Compound	Space group	System	Theory	Result
Cu$_6$Sn	R$\bar{3}$m	-	PET-OMat-S (machine-learned potential)	wavenumber of the lowest-lying optical phonon at the Brillouin zone centre (negative if imaginary) 78.07 cm^-1
HfTiMnNi	P4mm	lattice fixed to that of HfTiMnRh	MACE-MPA-0 (machine-learned potential)	wavenumber of the lowest-lying optical phonon at the Brillouin zone centre (negative if imaginary) 94.15 cm^-1
Fe$_3$Al$_2$Si	P$\bar{3}$m1	-	PET-OMat-S (machine-learned potential)	wavenumber of the lowest-lying optical phonon at the Brillouin zone centre (negative if imaginary) 189.3 cm^-1
Rb2LiZrOF5	I4mm	-	r2SCAN+D3(BJ)-ATM	wavenumber of the lowest-lying optical phonon at the Brillouin zone centre (negative if imaginary) 82.85 cm^-1; one-third of the trace of the high-frequency dielectric tensor 2.356; mean long-wavelength refractive index 1.535; birefringence (n$_e$ − n$_o$) 0.050